Simulation summary

crystal & space group & functional & result \\
\hline
Al$_{8}$Au$_{4}$SrSi & I4/mmm & r2SCAN & cell volume (56 atoms) 1054 Å³; volume per atom 18.83 Å³ \\
V$_{5}$BiO$_{10}$ & P1 & r2SCAN+U & cell volume 730.9 Å³; number of atoms in the cell 64 \\
AuSi$_{4}$ & Ccce & PBEsol & volume of the conventional unit cell (Z = 4) 318.8 Å³ \\
PdCdO$_{2}$ & P4/mmm & LDA & conventional cell volume 47.17 Å³; number of formula units Z 1 \\
GeSb (germanium antimonide) & Fm$\bar{3}$m & PET-OMAD-S (machine-learned potential) & volume of the unit cell (8 atoms) 188.1 Å³ \\
GaTlZnO$_{4}$ & R3m & PBEsol & conventional cell volume (hexagonal axes) 257.7 Å³; number of atoms in the cell 21 \\
PtRu & P4/mmm & optB88-vdW & volume of the conventional unit cell 29.60 Å³; number of atoms in the cell 2 \\
SiC & Cm & r2SCAN & unit cell volume (Z = 6) 126.5 Å³; volume per atom 10.54 Å³ \\
Rb2SiSeS2 & P-1 & r2SCAN+rVV10 & cell volume 366.2 Å³; number of atoms in the cell 12 \\
Ag (metallic silver) & - & PET-OMAD-S (machine-learned potential) & unit-cell volume (4 atoms) 66.41 Å³ \\
Pd2GaAl & R-3 & r2SCAN & unit-cell volume (hexagonal axes) 2256 Å³; number of atoms in the cell 156 \\
GaCu$_{6}$Sb & Pmm2 & SevenNet-0 (machine-learned potential) & unit-cell volume (8 atoms) 109.8 Å³ \\
Er$_{2}$Cs$_{3}$Sb$_{3}$ & Pmmn & r2SCAN & volume of the conventional unit cell 708.3 Å³; number of formula units Z 2 \\
Sn$_{3}$Ge$_{5}$ & P$\bar{4}$3m & vdW-DF-cx & unit cell volume 222.3 Å³; number of formula units Z 1; volume per atom 27.78 Å³ \\
CeSrF$_{6}$ & Amm2 & r2SCAN+rVV10 & unit cell volume 216.6 Å³; number of atoms in the cell 16; volume per atom 13.54 Å³ \\
Ti$_{2}$LaKO$_{6}$ & Pmm2 & PBE & unit cell volume (Z = 1) 123.4 Å³ \\
NiMoP & Pnma & PBEsol & unit-cell volume (Z = 4) 144.0 Å³; volume per atom 12.00 Å³ \\
wurtzite indium monoantimonide & - & r2SCAN & unit cell volume (4 atoms) 140.9 Å³ \\
Ta$_{2}$Sr$_{4}$O$_{9}$ & P6$_{3}$/m & HSE06 & cell volume (30 atoms) 471.2 Å³; volume per atom 15.71 Å³ \\
Cs$_{2}$PCl$_{7}$ & Fm$\bar{3}$m & r2SCAN+rVV10 & conventional cell volume (Z = 4) 1131 Å³ \\
hafnium indium carbide MAX phase & - & r2SCAN & volume of the unit cell (Z = 2) 140.5 Å³ \\
SnSiO$_{3}$ & Pm$\bar{3}$m & PBE & volume of the unit cell 51.10 Å³; number of formula units Z 1 \\
cubic strontium titanium oxide & - & r2SCAN+rVV10 & volume of the unit cell 59.20 Å³; number of formula units Z 1; volume per atom 11.84 Å³ \\
Al2Ge2Se3S & Fmm2 & PBEsol & unit-cell volume (32 atoms) 699.7 Å³ \\
zinc-blende SiGe & F$\bar{4}$3m & PBE & cell volume 176.8 Å³; number of formula units Z 4 \\
Ga$_{2}$Ru$_{2}$La$_{2}$C & C2/m & r2SCAN & cell volume V (14 atoms) 279.9 Å³ \\
LaLiGeO$_{4}$ & I$\bar{4}$ & PBE & cell volume 186.2 Å³; number of formula units Z 2; volume per atom 13.30 Å³ \\
Zn$_{2}$P$_{2}$S$_{6}$ (zinc hexathiohypodiphosphate) & C2/m & optB86b-vdW & cell volume V 396.6 Å³; number of formula units Z 2; volume per atom 19.83 Å³ \\
TlBiTe$_{2}$ (thallium bismuth ditelluride) & R$\bar{3}$m & LDA & unit cell volume (hexagonal axes) 398.1 Å³; number of formula units Z 3 \\
GeTe$_{3}$ & P4/mmm & r2SCAN & volume of the conventional unit cell 119.7 Å³; number of atoms in the cell 4 \\
h-MgO & P63/mmc & HSE06 & volume of the unit cell 44.00 Å³; number of atoms in the cell 4; volume per atom 11.00 Å³ \\
VTi$_{4}$GaO$_{12}$ & P1 & r2SCAN+rVV10 & unit cell volume 185.0 Å³; number of formula units Z 1; volume per atom 10.28 Å³ \\